Computed values

Within DFT-r2SCAN, Nb6Ni16Ge7 (Fm-3m) is found to have an energy of the highest-frequency phonon mode of 43 meV. WNiP2 (P63/mmc) was studied in PBEsol+SOC, where its energy of the highest-frequency phonon mode equals 54 meV. Within DFT-r2SCAN, HfAuGa (P-6m2) is found to have an energy of the highest-frequency phonon mode of 29 meV. Within DFT-r2SCAN, L10 AgAu (P4/mmm) is found to have an energy of the highest-frequency phonon mode of 20 meV.